hexagonal intermetallic MnPdGa [P6$_{3}$/mmc], (10$\bar{1}$3) facet / r2SCAN meta-GGA / surface energy: 1.34 J/m²